Q: What does r2SCAN+rVV10 give for CCl8Zr in P-1?
A: The unit cell volume is 527.4 Å³ and the number of formula units Z is 2.